Simulation summary

r2SCAN meta-GGA run on Y₂Pt₃Cu₁₄ (R3̄m) finished: volume of the unit cell (hexagonal axes, Z = 3) = 815.7 Å³